## KAg2PS4 (I-42m)
DFT-r2SCAN results
theoretical density: 3.79 g/cc
formation energy with respect to competing phases: -19 meV per atom
cohesive energy: 3.32 eV per atom

## I41md NbP(101) on Cmcm Ta3N5(001)
r²SCAN+rVV10 results
remark: this method failed a lab check: work of separation
ideal work of separation (W$_{sep}$): 2.14 J/m²

## Mg1 O24 V12 Zn6 (P1)
r²SCAN+U results
electron effective mass for density of states calculations: 12 m_e
300 K effective density of conduction-band states N$_{C}$: 1.1e+21 cm^-3
energy distance to the next-lowest conduction band with the same spin orientation: 0.07 eV
hole density-of-states effective mass: 16 m_e
N$_{V}$ (300 K): 1.6e+21 cm^-3
splitting between the top valence band and the next same-spin band: 0.00 eV

## (H3O)UO2(HSeO3)(SeO4) (P21/c)
DFT-HSE06 results
calculated energy band gap: 4.5 eV